{"formula": "hexagonal CuI(10-10) on orthorhombic Te2SO7(010)", "xc": "r2SCAN+rVV10 with HSE06 band edges", "valence band offset ΔE_v (positive if lower in Te2SO7) [eV]": 3.88, "conduction band offset ΔE_c (positive if lower in Te2SO7) [eV]": 1.65}
{"formula": "trigonal MgBr2(0001) on cubic Si(110), lattice match 3", "xc": "r2SCAN+rVV10 with HSE06 band edges", "valence band offset ΔE_v (positive if lower in Si) [eV]": -2.67, "conduction band offset ΔE_c (positive if lower in Si) [eV]": 1.67}
{"formula": "hexagonal CdSe(10-10) on PbFCl-type BaHCl(001)", "xc": "r2SCAN+rVV10 with HSE06 band edges", "valence band offset ΔE_v (positive if lower in BaHCl) [eV]": 0.29, "conduction band offset ΔE_c (positive if lower in BaHCl) [eV]": -2.69}
{"formula": "orthorhombic MgSiN2(010) on c-BN(110)", "xc": "r2SCAN+rVV10 with HSE06 band edges", "valence band offset ΔE_v (positive if lower in BN) [eV]": -0.472, "conduction band offset ΔE_c (positive if lower in BN) [eV]": -0.676}
{"formula": "orthorhombic La2TiO5(100) on cubic SiGe(110), lattice match 2", "xc": "r2SCAN+rVV10 with HSE06 band edges", "valence band offset ΔE_v (positive if lower in SiGe) [eV]": -4.13, "conduction band offset ΔE_c (positive if lower in SiGe) [eV]": -0.0413}
{"formula": "I-42d AgInSe2(101) on R-3 MgPdF6(01-12)", "xc": "r2SCAN+rVV10 with HSE06 band edges", "valence band offset ΔE_v (positive if lower in MgPdF6) [eV]": 3.18, "conduction band offset ΔE_c (positive if lower in MgPdF6) [eV]": -0.170}
{"formula": "tetragonal CuAlSe2(101) on hexagonal MoS2(0001)", "xc": "r2SCAN+rVV10 with HSE06 band edges", "valence band offset ΔE_v (positive if lower in MoS2) [eV]": 0.18, "conduction band offset ΔE_c (positive if lower in MoS2) [eV]": 1.04}
{"formula": "P42/mnm RuIn3(001) on Fm-3m ScN(100)", "xc": "r2SCAN+rVV10 with HSE06 band edges", "valence band offset ΔE_v (positive if lower in ScN) [eV]": 0.70, "conduction band offset ΔE_c (positive if lower in ScN) [eV]": 0.33}